{"compound": "TiAl5TaCr2", "space_group": "Cm", "method": "r²SCAN", "unit cell volume (Z = 2) [Å³]": 263.7, "volume per atom [Å³]": 14.65}
{"compound": "trigonal Hf₂CoSe₆", "space_group": "#162", "method": "r²SCAN+rVV10", "conventional cell volume [Å³]": 208.8, "number of formula units Z": 1}
{"compound": "tetragonal PbHgCuAgS₄", "space_group": "#82", "method": "r²SCAN", "unit-cell volume (Z = 2) [Å³]": 380.3}
{"compound": "tetragonal BaS₃", "space_group": "#113", "method": "HSE", "cell volume (Z = 2) [Å³]": 201.1}
{"compound": "tetragonal AgAu₄Mn", "space_group": "#123", "method": "MACE-MPA-0 (machine-learned potential)", "remark": "not the ground state", "unit cell volume [Å³]": 106.7, "number of atoms in the cell": 6, "volume per atom [Å³]": 17.78}
{"compound": "Na2PdH4", "space_group": "I4/mmm", "method": "GGA-PBEsol", "unit cell volume (Z = 2) [Å³]": 180.9}
{"compound": "double perovskite TaLaCa₂O₆", "method": "GGA-PBEsol", "unit-cell volume [Å³]": 275.5, "number of formula units Z": 2}
{"compound": "monoclinic GaIn₂Ag₃Se₆", "space_group": "#5", "method": "HSE", "unit cell volume (Z = 4) [Å³]": 1305, "volume per atom [Å³]": 27.18}
{"compound": "monoclinic ordered ZnS₀.₅Se₀.₅", "space_group": "#8", "method": "r²SCAN", "cell volume V [Å³]": 337.8, "number of atoms in the cell": 16}
{"compound": "tetragonal MgCa₂Ba", "space_group": "#139", "method": "r²SCAN", "conventional cell volume [Å³]": 680.5, "number of atoms in the cell": 16}
{"compound": "cubic Co₂NbMg", "space_group": "#225", "method": "r²SCAN", "unit cell volume [Å³]": 223.0, "number of formula units Z": 4}
{"compound": "tetragonal NiPd₂PtGe₂", "space_group": "#115", "method": "r²SCAN", "cell volume V (Z = 1) [Å³]": 88.03, "volume per atom [Å³]": 14.67}